Simulation summary

With PBE, we obtain for Cr3Zn9Tl (space group Fmm2) a volume of the conventional unit cell of 1623 Å³, a number of formula units Z of 8 and a volume per atom of 15.61 Å³.